According to Boltzmann equation in PBEsol, AgAlTe2 (silver aluminum ditelluride) (I-42d, no. 122) (temperature: 300) has an average phonon thermal conductivity at 300 K from Boltzmann transport with the PBEsol functional of 2.13 W/(m K), a phonon thermal conductivity κ_ph in the direction where it is lowest, from the Boltzmann equation with the PBEsol functional at 300 K of 2.04 W/(m K), a PBEsol-BTE phonon thermal conductivity anisotropy factor (maximum/minimum) at T = 300 K of 1.07, an average phonon linewidth-to-frequency ratio at 300 K from the Boltzmann transport equation with PBEsol of 2.31 % and a relative contribution of phonon coherences to the lattice thermal conductivity at 300 K (BTE, PBEsol) of 3.79 %.